Simulation summary

Q: What does HSE06 give for Mn1 O6 Os1 Ra1 in C2?
A: The sizes of the largest moments within atomic spheres (Mn) is 2.58 μB, the sizes of the largest moments within atomic spheres (Os) is 0.85 μB and the sizes of the largest moments within atomic spheres (O) is 0.12 μB.

Q: What does r2SCAN give for C2 Cr1 In2 Ti3 in P3m1?
A: The mean field temperature is 822 K and the Curie Weiss temperature is 822 K.